First-principles data

When monoclinic SeS (C2) is calculated with r2SCAN+rVV10, the energy difference ΔE (non-polar reference minus polar structure) is 130 meV/atom.
We ran r2SCAN+rVV10 on trigonal Mo3Se2S4 (P3m1) and found that its energy difference ΔE (non-polar reference minus polar structure) is 74.4 meV/atom.